First-principles data

formula	space group	system	functional	remark	formation energy with the Fermi level at midgap [eV]
Hf1 O8 W2	P2$_1$3	N$_{\mathrm{O}}$ center, 12b site (0.04, 0.81, 0.82), under growth conditions most favorable to the defect	r²SCAN with HSE06 band edges	-	3.21
Al2 Ca3 O12 Si3	Ia$\bar{3}$d	V$_{\mathrm{O}}$ center, at the allowed chemical potentials that minimize its formation energy	r²SCAN with HSE06 band edges	-	1.64
Ba4 Hf3 O10	I4/mmm	V$_{\mathrm{Ba}}$ center, site 4e, (x, y, z) = (0, 0, 0.3), μ limit with the lowest defect E$_{form}$	r²SCAN with HSE06 band edges	further charges may be stable	0.45
Mg1 O2 Zn1	R$\bar{3}$m	N$_{\mathrm{O}}$ center, at the allowed chemical potentials that minimize its formation energy	r²SCAN with HSE06 band edges	-	2.63